DFT results

According to r2SCAN, cubic Ta15W in No. 221 has a theoretical band gap with spin-orbit coupling of 0.00 eV.
At the r2SCAN+U level, monoclinic Y2NiRuO6 in No. 14 (at a temperature of 600 K) shows a lattice thermal conductivity within one 100 nm grain (a) of 2.5 W/(m K), a lattice thermal conductivity within one 100 nm grain (b) of 2.9 W/(m K) and a lattice thermal conductivity within one 100 nm grain (c) of 2.8 W/(m K).
At the r2SCAN+rVV10 level, tetragonal Fr2SeBr4 in No. 139 shows an energy above hull of 65 meV/atom, a density of 4.63 g/cm³ and a formation energy with spin-orbit coupling of -1.198 eV/atom.
According to r2SCAN+rVV10, K2Tl2Te2S in C2/m has a volume of 35.9 Å³/atom.
According to r2SCAN with HSE06 band edges, the point defect O(i) in cuspidine (Ca4Si2O7F2) (optimal growth conditions for forming the defect) has a formation energy with Fermi level in mid gap of 1.47 eV.
At the HSE06 + spin-orbit coupling level, holes in InGeTe3 in R-3 shows a Seebeck coefficient at 900 K (doping 1e+18 per cm³) of 518 μV/K, a Seebeck coefficient at 900 K (doping 1e+19 per cm³) of 451 μV/K, a Seebeck coefficient at 900 K (doping 1e+20 per cm³) of 266 μV/K and a Seebeck coefficient at 900 K (doping 1e+21 per cm³) of 110 μV/K.
At the PET-MAD-S 1.6 (machine-learned potential) level, chalcopyrite-type zinc tin antimonide ([110] axis strained uniaxially by +0.8%) shows an energy relative to the unstrained cell of 0.294 meV/atom and a uniaxial stress, positive in tension of 0.444 GPa.
According to r2SCAN+rVV10, the neutral point defect V(Mn) in a sheet of CrMnSe4 (36-atom simulation cell) has a density of states within about 0.4 eV of the Fermi level of 0.391 states/eV per atom, a spin polarisation near the Fermi level of 53.73 %, a net spin moment of the cell of 24.93 μB and a largest spin moment on one atom of 3.272 μB.
At the r2SCAN + spin-orbit coupling level, electrons in orthorhombic BaIn2Se2S2 in No. 66 shows a Seebeck coefficient at 600 K (doping 1e+18 per cm³) of -542 μV/K, a Seebeck coefficient at 600 K (doping 1e+19 per cm³) of -351 μV/K, a Seebeck coefficient at 600 K (doping 1e+20 per cm³) of -191 μV/K and a Seebeck coefficient at 600 K (doping 1e+21 per cm³) of -59 μV/K.
According to HSE06+D3(BJ), triclinic Nb2O2IBr3 in No. 1 ([010] axis strained uniaxially by +3%) has a lowest optical phonon at the zone centre (negative if imaginary) of 65.70 cm⁻¹.
At the r2SCAN+U and HSE06 level, monoclinic NaGdCoWO6 in No. 4 shows a static permittivity of 17.6.
At the r2SCAN level, melilite-type La2Be2GeO7 shows an energy above hull of 0.0 meV/atom, a cohesive energy of 6.37 eV/atom and a density of 5.45 g/cm³.
At the r2SCAN level, Nb6ZnIn in Cmmm shows an interband ε2 (3 eV) of 21 and an interband ε2 (5 eV) of 8.5.
At the r2SCAN level, cubic SrRu4Sb12 in No. 204 shows an interband ε2 (0.5 eV) of 31, an interband ε2 (0.75 eV) of 13, an interband ε2 (1 eV) of 10, an interband ε2 (1.25 eV) of 7.4, an interband ε2 (1.5 eV) of 6.8 and an interband ε2 (2 eV) of 17.
At the AM05 level, the point defect Pb(Bi) (site 2 of 2) in tetragonal Bi2O2ClBr in No. 99 (1/8 substitution) (remark: doubtful: it includes the strain energy of another functional's geometry) shows a substitution energy of 1.25 eV.
According to r2SCAN+rVV10, 49.4ZrO2·23.5La2O3·18.5BaO·8.6GeO2 glass (remark: a learned potential made the glass; this method failed its lab check; its conductivities tend to be low) has a Allen-Feldman thermal conductivity (100 K) of 0.376 W/(m K), a Allen-Feldman thermal conductivity (150 K) of 0.503 W/(m K), a Allen-Feldman thermal conductivity (200 K) of 0.591 W/(m K), a Allen-Feldman thermal conductivity (250 K) of 0.650 W/(m K), a Allen-Feldman thermal conductivity (400 K) of 0.738 W/(m K) and a Allen-Feldman thermal conductivity (500 K) of 0.764 W/(m K).